DFT results

At the r2SCAN meta-GGA level, SrAu₄Ge₃ (strontium gold germanide) [P4/mmm] shows a states at Fermi level with spin-orbit coupling of 0.34 per eV per atom.
At the r2SCAN meta-GGA level, Mg1 Na1 O6 W1 Y1 [P2₁] shows a volume of 11.4 Å³/atom.
At the r2SCAN meta-GGA level, intermetallic WMnRhIr [Pmmm] shows an elastic constant (C44) of 203 GPa, an elastic constant (C55) of 171 GPa and an elastic constant (C66) of 159 GPa.
According to r2SCAN meta-GGA, Ag₂HfF₆ (silver hafnium fluoride) [P6̄2m] (remark: signs depend on the cell's orientation) has a piezoelectric strain coefficient (d11) of 9.6 pC/N.
According to r2SCAN meta-GGA, FeIr4Zn2Sn [P4/mmm] has a volume of 14.3 Å³/atom.
At the EAM (force field) level, Pt4AgTiCu4 [Pmmm] (remark: doubtful: it relaxed to a cell whose proportions differ from the given one's by over 8%) shows a lowest optical phonon at the zone centre (negative if imaginary) of 34.92 cm⁻¹.
At the r2SCAN+rVV10 level, a graphite contact to 1L-PbI₂ shows a unrelaxed work of separation of 0.219 J/m², a work function of the contact of 4.28 eV and a change of vacuum level on adding the sheet of 0.0956 eV.
At the r2SCAN meta-GGA level, the (100) facet of ErTiGe (erbium titanium germanide) [P4/nmm] (ErTiGe termination above ErTiGe) shows a tensile surface stress averaged over directions of 1.4 N/m.
At the r2SCAN+rVV10 level, Fr₂LiVS₄ (francium lithium vanadium sulfide) [Fddd] shows a mean Bader basin volume (Fr) of 43.1 Å³, a mean Bader basin volume (Li) of 3.5 Å³, a mean Bader basin volume (V) of 9.6 Å³ and a mean Bader basin volume (S) of 37.2 Å³.
According to r2SCAN meta-GGA, GaAl3S6 [Pc] has a reflectance at 58.4 nm by TDDFT of 8 %, a reflectance at 30.4 nm by TDDFT of 0.20 %, a depth of absorption at 58.4 nm by TDDFT of 23.1 nm and a depth of absorption at 30.4 nm by TDDFT of 234.7 nm.
According to r2SCAN+U, La2ZnVO6 [P21/c] has a rms displacement along one axis at 298 K (La) of 0.076 Å, a rms displacement along one axis at 298 K (Zn) of 0.073 Å, a rms displacement along one axis at 298 K (V) of 0.063 Å and a rms displacement along one axis at 298 K (O) of 0.086 Å.
According to r2SCAN meta-GGA, B3 Cs1 F12 Pb1 [Cm] has a volume of 16.2 Å³/atom.
At the r2SCAN with HSE06 band edges level, vanadium at the Cu position in Ag1 Cu1 Ge1 Hg1 S4 [I4̄] (remark: further charges may be stable) shows a unpaired electrons (charge +2) of 2 and a unpaired electrons (charge +1) of 3.
At the r2SCAN meta-GGA level, IrAuSb₄ (iridium gold antimonide) [P2₁/c] shows a plasma frequency of 2.02 eV, a rms Fermi velocity of 4.64 ×10⁵ m/s, a resistivity times mean free path of 61.1 ×10⁻¹⁶ Ω m², a lowest plasma frequency of 1.80 eV, a highest plasma frequency of 2.15 eV and a resistivity times mean free path along best axis of 54.9 ×10⁻¹⁶ Ω m².
At the r2SCAN meta-GGA level, PbTi(PO4)2 [C2/c] (remark: has imaginary modes; without LO-TO splitting) shows a top optical phonon of 1164 cm-1.
According to r2SCAN+U, natisite-type Li₂VSiO₅ has a field gradient Vzz (Li) of 0.28 ×10²¹ V/m², a field gradient's asymmetry (Li) of 0.01, a quadrupole coupling size (Li) of 0.267 MHz, a highest NQR line (Li) of 0.134 MHz, a field gradient Vzz (V) of 11.5 ×10²¹ V/m² and a field gradient's asymmetry (V) of 0.00.